DFT results

We ran r²SCAN+rVV10 on Sr(N3)2 [C2/c] and found that its cell volume V is 399.8 Å³, its number of formula units Z is 4 and its volume per atom is 14.28 Å³.

We ran r2SCAN meta-GGA on AgNiAuO4 [P2/m] and found that its cell volume V is 101.9 Å³ and its number of atoms in the cell is 7.

We ran r²SCAN+rVV10 on UPdPt2 [P4/mmm] and found that its unit cell volume is 70.28 Å³ and its number of atoms in the cell is 4.

When CaRu2O6 [P-31m] is calculated with HSE06 hybrid DFT, the conventional cell volume (Z = 1) is 113.9 Å³.

When InAlS2 [C2/c] is calculated with SevenNet-l3i5 (machine-learned potential) (remark: doubtful: it relaxed to a cell whose proportions differ from the given one's by over 8%), the unit cell volume is 416.3 Å³ and the number of atoms in the cell is 16.

When Ca3Nb2O8 [C2/m] is calculated with r²SCAN+D3(BJ)-ATM, the volume of the unit cell (Z = 2) is 374.1 Å³.

We ran r2SCAN meta-GGA on TiWSi [P-62m] and found that its unit cell volume (9 atoms) is 134.9 Å³.

When TaCrN [P31m] is calculated with SevenNet-0 (machine-learned potential), the unit-cell volume is 104.9 Å³ and the number of formula units Z is 3.

When NbWCo9Cu [R3m] is calculated with SevenNet-0 (machine-learned potential), the volume of the unit cell (hexagonal axes) is 427.8 Å³, the number of formula units Z is 3 and the volume per atom is 11.88 Å³.

We ran r2SCAN meta-GGA on Ca3CdO [Pm-3m] and found that its cell volume (5 atoms) is 115.5 Å³ and its volume per atom is 23.10 Å³.

When antifluorite Rb2O is calculated with r2SCAN meta-GGA, the conventional cell volume (12 atoms) is 307.1 Å³.

When Zr4PtCu [I422] is calculated with EAM (force field), the unit cell volume (Z = 2) is 235.0 Å³.